First-principles data

compound  space group  functional  result
CuCrC2O6  R-3  PBE+U  volume of the unit cell (hexagonal axes, 30 atoms) 298.2 Å³
ZrTaNb4N6  #187  PET-MAD-S 1.6 (machine-learned potential)  volume of the unit cell 130.6 Å³; number of formula units Z 1
BaSrCo4P8  #123  SevenNet-l3i5 (machine-learned potential)  volume of the unit cell (14 atoms) 238.8 Å³; volume per atom 17.06 Å³
Zr4PdAg  Cmmm  SevenNet-l3i5 (machine-learned potential)  volume of the unit cell (Z = 2) 253.0 Å³